First-principles data

1. Ni6Cu3Al in P21/m: r²SCAN energy of formation -0.1 eV/atom
2. Y₄Co₃Cu in #25: r²SCAN volume 21 Å³/atom
3. FeCo₂B (122) surface in #62: r²SCAN work function 4.7 eV
4. La₅RuIr₂ in #8: r²SCAN resistivity times mean free path along worst axis 44.0 ×10⁻¹⁶ Ω m²
5. iron oxyfluoride in #84: HSE electronic permittivity 4.00, refractive index 2.00, birefringence 0.205, reflectance below the gap 0.111, electronic polarisability 3.91 Å³ per formula unit
6. TiNiSi-type LaPtSn in Pnma: GGA-PBEsol shear modulus 36 GPa, Young's modulus 98 GPa
7. Sm₃(BO₃)S₃ in #2: r²SCAN elastic constant (C44) 47.1 GPa, elastic constant (C55) 53.2 GPa, elastic constant (C66) 46.9 GPa, elastic constant (C14) -3.3 GPa, elastic constant (C15) 9.7 GPa, elastic constant (C16) 2.5 GPa
8. Gd₃NbO₇ in #62: r²SCAN electron density of states mass 4.8 m_e, effective density of conduction states at 300 K 2.7e+20 per cm³, distance to the next conduction band of its spin 0.00 eV, hole mass 2.6 m_e, hole density of states mass 3.1 m_e, effective density of valence states at 300 K 1.3e+20 per cm³
9. ScGeSbO₆ in #102, 121Sb Mössbauer spectrum: r²SCAN isomer shift against InSb (Sb) 8.28 mm/s, quadrupole coupling (Sb) 1.99 mm/s, field gradient Vzz (Sb) -4.54 ×10²¹ V/m², field gradient's asymmetry (Sb) 0.16
10. SrCaSnO₄ in #26: PBEsol+D3 (remark: doubtful) hole mass (harmonic mean over directions) 1.787 m_e
11. tetragonal Cu₂HgGeS₄(001) on cubic AlAs(100): r²SCAN+rVV10 work of separation 1.45 J/m², shortest distance across 2.35 Å, interface dipole -1.06 eV
12. NaBa₄B₃N₆ in #229: HSE electronic permittivity 3.89, refractive index 1.97, birefringence 0.000, reflectance below the gap 0.107, electronic polarisability 29.0 Å³ per formula unit